Simulation summary

Task: estimate the r2SCAN result for Y2Ba2O5 (C2/m, No. 12).
Answer: percent change in lattice parameter a per 1% change in volume 0.37, Δb/b (%) per 1% ΔV/V 0.14 and percent change in lattice parameter c per 1% change in volume 0.52

Q: What does r2SCAN+rVV10 give for CaAgBi (P63/mmc)?
A: The percent change in lattice parameter a per 1% change in volume is 0.16 and the percent change in lattice parameter c per 1% change in volume is 0.68.

Q: What does r2SCAN+rVV10 give for Sb2TeSe2 (R3m, No. 160)?
A: The percent change in lattice parameter a per 1% change in volume is 0.16 and the percent change in lattice parameter c per 1% change in volume is 0.67.

Q: What does r2SCAN give for gadolinium sulfofluoride (GdSF) (P4/nmm, No. 129)?
A: The percent change in lattice parameter a per 1% change in volume is 0.32 and the percent change in lattice parameter c per 1% change in volume is 0.36.

Q: What does r2SCAN give for TlCdLa (P63/mmc, No. 194)?
A: The percent change in lattice parameter a per 1% change in volume is 0.18 and the percent change in lattice parameter c per 1% change in volume is 0.63.

Task: estimate the r2SCAN result for CdMgSi2P4 (I-4, No. 82).
Answer: percent change in lattice parameter a per 1% change in volume 0.29 and percent change in lattice parameter c per 1% change in volume 0.43

Task: estimate the r2SCAN result for MnTaP (Pnma, No. 62).
Answer: percent change in lattice parameter a per 1% change in volume 0.30, Δb/b (%) per 1% ΔV/V 0.26 and percent change in lattice parameter c per 1% change in volume 0.44

Q: What does r2SCAN+rVV10 give for Bi2TeS2 (R3m, No. 160)?
A: The percent change in lattice parameter a per 1% change in volume is 0.15 and the percent change in lattice parameter c per 1% change in volume is 0.69.

Q: What does r2SCAN give for Al3Pd2La (P6/mmm, No. 191)?
A: The percent change in lattice parameter a per 1% change in volume is 0.37 and the percent change in lattice parameter c per 1% change in volume is 0.25.

Task: estimate the r2SCAN+rVV10 result for SnHgAg2Se2S2 (C2, No. 5).
Answer: percent change in lattice parameter a per 1% change in volume 0.37, Δb/b (%) per 1% ΔV/V 0.46 and percent change in lattice parameter c per 1% change in volume 0.17

Task: estimate the r2SCAN result for Hf2CP (P63/mmc).
Answer: percent change in lattice parameter a per 1% change in volume 0.37 and percent change in lattice parameter c per 1% change in volume 0.26

Q: What does r2SCAN give for Ga2CuAsSe2 (I-4m2, No. 119)?
A: The percent change in lattice parameter a per 1% change in volume is 0.34 and the percent change in lattice parameter c per 1% change in volume is 0.33.

Task: estimate the r2SCAN+rVV10 result for Ca3SbAs (Pmmn, No. 59).
Answer: percent change in lattice parameter a per 1% change in volume 0.22, Δb/b (%) per 1% ΔV/V 0.42 and percent change in lattice parameter c per 1% change in volume 0.36